First-principles data

Within a learned potential (on structures that it relaxed and DFT didn't), LuSiBO5 (P2_1/c) (ion: Cu, by: interstitial, directions: 1) is found to have a MLIP migration barrier of interstitial Cu along the lowest-energy path of 3.73 eV.